DFT results

Li4Ni3Ti3Sn2O16 [P1]
functional: r²SCAN+U
formation energy: -2.24 eV/atom

Sc₂AuAg [Pmma, No. 51]
functional: DFT-r2SCAN
formation energy: -0.45 eV/atom

Cs₂GeBr₂Cl₄ [I4/mmm, No. 139]
functional: r²SCAN+rVV10
formation energy: -1.59 eV/atom

Ti3Fe3Ir3InGa2 [Imm2]
functional: DFT-r2SCAN
formation energy: -0.50 eV/atom

C11H15N3O3 [P-1]
functional: r²SCAN+rVV10
formation energy: -0.28 eV/atom

PuRu2Si2 [I4/mmm]
functional: DFT-r2SCAN
formation energy: -0.83 eV/atom

Ho₂Ni₂In [Cmmm, No. 65]
functional: DFT-r2SCAN
formation energy: -0.58 eV/atom

Cu₂AuSiSe₄ [I4̄2m, No. 121]
functional: DFT-r2SCAN
formation energy: -0.27 eV/atom